Calculated properties

compound, functional, remark, result
non-crystalline 63SnO2-27GeO2-10ZnO (mol%), r2SCAN+rVV10, a learned potential made the glass, "cv (harmonic, 500 K) 0.486 J/g·K; cv (harmonic, 600 K) 0.504 J/g·K"
non-crystalline Ge44Se56, r2SCAN+rVV10, a learned potential made the glass, "cv (harmonic, 100 K) 0.228 J/g·K; cv (harmonic, 150 K) 0.272 J/g·K; cv (harmonic, 200 K) 0.293 J/g·K; cv (harmonic, 250 K) 0.305 J/g·K; cv (harmonic, 300 K) 0.311 J/g·K; cv (harmonic, 400 K) 0.318 J/g·K"